First-principles data

CoZn3O4 (No. 31) by r²SCAN+U -> average electron effective mass 0.26 m_e
PtTe2 (P-3m1), -1% uniaxial strain along [11-20] by PBEsol (remark: doubtful: it relaxed to a cell whose proportions differ from the given one's by over 8%; without LO-TO splitting) -> highest-frequency Γ mode without LO–TO splitting 172 cm^-1
half-Heusler BiPtSc, at a temperature of 600 K by r2SCAN -> lattice thermal conductivity 5.5 W/m·K, κ_lat without phonon-isotope scattering 5.5 W/m·K, κL at 100 nm grain size 3.4 W/m·K, thermal diffusivity due to phonons 3.0 mm²/s, heat capacity at constant volume (Cv) 1.80 MJ/(m³ K), heat-capacity-weighted anharmonic linewidth (% of frequency) 1.3
Mn2Zn3Si4O14 (No. 15) by r²SCAN+U -> theoretical VBM–CBM gap 2.0 eV
Ca4PtSn3 (Pmm2) by r2SCAN -> formation energy -0.8 eV per atom
C5H5Br5 (P21/c) by HSE06 -> theoretical VBM–CBM gap 4.8 eV
film of tetragonal CsAuCl3(100) on orthorhombic Sb2S3(100) by r²SCAN+rVV10 -> work of interfacial separation 0.30 J/m², shortest interatomic distance across the interface 3.29 Å, interface dipole potential step ΔV 0.09 eV
InAg2BaTe4 (No. 121) by r²SCAN+rVV10 -> incompressibility 38 GPa